Calculated properties

formula & space group & system & functional & calculated smallest direct gap [eV] & experiment \\
\hline
wurtzite magnesium selenide & - & - & DFT (r2SCAN) & 3.358 & MgSe (zinc blende, F-43m): band gap = 4.05 eV (300 K) \\
Ag$_3$SnF$_7$ & Cm, #8 & - & DFT (r2SCAN) & 1.381 & - \\
K$_3$LuH$_2$F$_4$ & C2/m, #12 & with the lattice vectors of K$_3$ScH$_2$F$_4$ & B3PW91 & 6.148 & - \\
Sr$_2$SiTeSe$_3$ & P2$_1$/m, #11 & - & DFT (r2SCAN) & 2.059 & - \\
AgF$_2$H(11-20) surface & R-3m, #166 & 5.5 Å thick film & DFT (PBEsol) & 1.996 & - \\
Sn$_3$GeS$_4$Se$_4$ & Pm, #6 & - & rVV10 & 0.426 & - \\
HfPtS$_4$ & P2/m, #10 & - & HSEsol & 1.806 & - \\
Sr$_3$VPO$_8$ & R3m, #160 & at p = 10 GPa & PBE0 & 6.663 & - \\
ordered Si$_{0.125}$Ge$_{0.875}$ & P-4m2, #115 & at p = 1.5 GPa & B3PW91 & 1.522 & - \\